At the HSE06+BSE level, thortveitite-type In2Si2O7 (-1.5% biaxial strain in the (010) plane) shows a n_BSE(589 nm) of 1.851.

At the HSE06+BSE level, the sodium strontium selenide Na2SrSe2 [P-3m1, #164] (+1% biaxial strain in the (11-20) plane) shows a n_BSE(589 nm) of 2.490.

According to HSE06+BSE, zinc-blende MgSe [F-43m, #216] (at 1.5 GPa) has a n_BSE(589 nm) of 2.436. Experiment gives MgSe (phase not stated) at ambient pressure a refractive index of 2.44 (at 589 nm).

At the HSE06+BSE level, GaSbTa2O8 [P2] shows a n_BSE(589 nm) of 2.526.